Calculated properties

Task: estimate the r2SCAN+rVV10 result for ordered In₀.₂₅Al₀.₇₅Sb (space group P4̄3m, #215).
Answer: energy above hull (E_hull) 6 meV per atom, cohesive energy (E_coh) 3.36 eV per atom, calculated density 4.66 g/cm³ and formation energy E_f calculated with spin–orbit coupling (SOC) -0.223 eV per atom

Q: What does r2SCAN+rVV10 give for RbAmI₆ (space group P1̄, #2)?
A: The energy above hull (E_hull) is 71 meV per atom, the cohesive energy (E_coh) is 2.58 eV per atom, the calculated density is 5.35 g/cm³ and the formation energy E_f calculated with spin–orbit coupling (SOC) is -1.054 eV per atom.

Q: What does DFT (r2SCAN) give for BaMg₂Ga₂N₄ (space group Cm, #8)?
A: The energy above hull (E_hull) is 0.0 meV per atom, the cohesive energy (E_coh) is 4.16 eV per atom and the calculated density is 5.27 g/cm³.

Task: estimate the DFT (r2SCAN) result for Ce₃ThO₈ (space group Pm3̄m, #221).
Answer: energy above hull (E_hull) 7 meV per atom, cohesive energy (E_coh) 7.21 eV per atom, calculated density 7.87 g/cm³ and formation energy E_f calculated with spin–orbit coupling (SOC) -3.834 eV per atom

Task: estimate the DFT (r2SCAN) result for Ca₂NpTcN₅ (space group Cmc2₁, #36).
Answer: energy above hull (E_hull) 22 meV per atom, cohesive energy (E_coh) 5.32 eV per atom, calculated density 6.56 g/cm³ and formation energy E_f calculated with spin–orbit coupling (SOC) -1.040 eV per atom

Q: What does r2SCAN+U give for MnVP₂O₇ (space group C2, #5)?
A: The energy above hull (E_hull) is 8 meV per atom and the calculated density is 3.72 g/cm³.

Q: What does DFT (r2SCAN) give for chalcopyrite ZnSnP₂?
A: The energy above hull (E_hull) is 0.0 meV per atom, the cohesive energy (E_coh) is 3.15 eV per atom, the calculated density is 4.52 g/cm³ and the formation energy E_f calculated with spin–orbit coupling (SOC) is -0.273 eV per atom.
In experiments on it, the density is 4.52 g/cm³ (chalcopyrite, 298 K, X-ray) and the formation enthalpy is -86.6 kJ/mol.

Q: What does DFT (r2SCAN) give for orthorhombic ZnAs?
A: The energy above hull (E_hull) is 23 meV per atom, the cohesive energy (E_coh) is 2.37 eV per atom and the calculated density is 6.00 g/cm³.

Task: estimate the DFT (r2SCAN) result for FeZrTe (space group F4̄3m, #216).
Answer: energy above hull (E_hull) 250 meV per atom, cohesive energy (E_coh) 4.65 eV per atom, calculated density 8.21 g/cm³ and formation energy E_f calculated with spin–orbit coupling (SOC) -0.435 eV per atom

Task: estimate the DFT (r2SCAN) result for Cr₃RhS₆ (space group R3̄, #148).
Answer: energy above hull (E_hull) 30 meV per atom, cohesive energy (E_coh) 4.27 eV per atom and calculated density 4.38 g/cm³

Task: estimate the r2SCAN+rVV10 result for Tl₄O₃ (space group P2₁/m, #11).
Answer: energy above hull (E_hull) 0.0 meV per atom, cohesive energy (E_coh) 3.33 eV per atom, calculated density 10.65 g/cm³ and formation energy E_f calculated with spin–orbit coupling (SOC) -0.695 eV per atom

Q: What does DFT (r2SCAN) give for Li₂ZnSnSe₄ (space group Pc, #7)?
A: The energy above hull (E_hull) is 0.0 meV per atom, the cohesive energy (E_coh) is 3.20 eV per atom, the calculated density is 4.28 g/cm³ and the formation energy E_f calculated with spin–orbit coupling (SOC) is -0.949 eV per atom.
As measured, Li2ZnSnSe4 (Pc) has a density of 4.362 g/cm³ (monoclinic, calculated from X-ray cell).